Calculated properties

Task: estimate the DFT-r2SCAN result for tetragonal Ga₈Ni₄Ca [I4/mmm].
Answer: calculated band gap E_g 0.00 eV

Task: estimate the DFT-HSE06 result for Zr substituting for Y in orthorhombic Ba₂YC₂O₆F₃ [Pbcn] (remark: further charges may be stable).
Answer: (1+/0) level relative to the valence band maximum 5.24 eV, (1+/0) level's depth below the conduction band minimum 2.12 eV, (0/3-) level relative to the valence band maximum 6.25 eV and (0/3-) level's depth below the conduction band minimum 1.12 eV